Calculated properties

Ba₂ZnP₂ (space group Ibam, No. 72) by r²SCAN+rVV10 => cell volume (20 atoms) 564.6 Å³
Cs₈AgAuBr₆ (space group Immm, No. 71) by r²SCAN => cell volume (Z = 2) 1586 Å³
TaSe₃ (space group P2₁/m, No. 11) by r²SCAN+rVV10 => cell volume (Z = 4) 349.6 Å³, volume per atom 21.85 Å³
BaNiO2 (space group Cmcm) by r²SCAN+rVV10 => cell volume (16 atoms) 246.9 Å³, volume per atom 15.43 Å³
SnSi4C5 (space group R3m) by PBEsol => cell volume (hexagonal axes, 30 atoms) 342.1 Å³
Mo₃PtB₄ (space group Pmmm, No. 47) by PET-OMat-S (machine-learned potential) => cell volume (Z = 1) 83.66 Å³, volume per atom 10.46 Å³
Fr2NaLaCl6 (space group Fm-3m) by r²SCAN+rVV10 => cell volume 1310 Å³, number of atoms in the cell 40
Sn₃Se₄ (space group Pbam, No. 55) by PBEsol => cell volume 383.8 Å³, number of formula units Z 2
KLiBaMgP₂ (space group Pmma, No. 51) by r²SCAN => cell volume 312.4 Å³, number of atoms in the cell 12
Sr₃Ni₂Ga₉ (space group Immm, No. 71) by r²SCAN+rVV10 => cell volume 545.7 Å³, number of atoms in the cell 28, volume per atom 19.49 Å³
VO₂(IO₃) (space group Cc, No. 9) by r²SCAN+D4 => cell volume 384.7 Å³, number of formula units Z 4
NiAs-type MoN (space group P63/mmc) by PBE => cell volume (4 atoms) 41.08 Å³, volume per atom 10.27 Å³
TbRu₂CP (space group Cmcm, No. 63) by PBEsol => cell volume 285.3 Å³, number of formula units Z 4
KB₂SbO₆ (space group R-3, No. 148) by SevenNet-0 (machine-learned potential) => cell volume (hexagonal axes) 392.1 Å³, number of atoms in the cell 30, volume per atom 13.07 Å³
GeSb₂S₂Te₂ (space group R3m, No. 160) by vdW-DF3-opt1 => cell volume (hexagonal axes) 556.4 Å³, number of formula units Z 3
Ca6As2Cl3Br3 (space group P4mm) by SevenNet-0 (machine-learned potential) => cell volume 404.7 Å³, number of formula units Z 1